{"compound": "HfMo2Si2C5", "space_group": "P3m1", "method": "PET-OMAD-S (machine-learned potential)", "GH [GPa]": 79.60, "Hill-averaged Young's modulus [GPa]": 210.2, "elastic stiffness c11 [GPa]": 336.5, "elastic stiffness c12 [GPa]": 190.4, "elastic stiffness c13 [GPa]": 103.2, "elastic stiffness c33 [GPa]": 306.6}
{"compound": "K2ZrF6 (potassium fluorozirconate)", "space_group": "P-62m", "system": "lattice parameters set to K2UF6 values", "method": "PET-OMat-S (machine-learned potential)", "GH [GPa]": 13.78, "Hill-averaged Young's modulus [GPa]": 35.45, "elastic stiffness c11 [GPa]": 49.54, "elastic stiffness c12 [GPa]": 28.61, "elastic stiffness c13 [GPa]": 5.46, "elastic stiffness c33 [GPa]": 70.05}